{"formula": "K2Cu2PuTe4", "sg": "C2/m", "xc": "r2SCAN+rVV10", "mean Bader basin volume V_Bader of K [Å^3]": 22.1, "mean Bader basin volume V_Bader of Cu [Å^3]": 15.7, "mean Bader basin volume V_Bader of Pu [Å^3]": 21.7, "mean Bader basin volume V_Bader of Te [Å^3]": 42.2}
{"formula": "Sn4Ge3C", "sg": "P-43m", "xc": "r2SCAN", "average volume per atom [Å³ per atom]": 25.2}